DFT-r2SCAN predicts that Ge3LaRh6Sb (space group P-6m2) has an ε2 at 3 eV excluding the intraband (Drude) term of 14 and an ε2 at 5 eV excluding the intraband (Drude) term of 9.5.